DFT results

[PBEsol] Ag₃LiCl₄ (I4̄2m): volume = 24.1 Å³/atom
[r2SCAN+U shifted to the HSE06 gap] SnNi₂Na₃O₆ (P1̄): refractive index at 589 nm (at 10° from c) = 1.98, refractive index at 589 nm (at 60° from a) = 2.52, refractive index at 589 nm (at 31° from b) = 3.68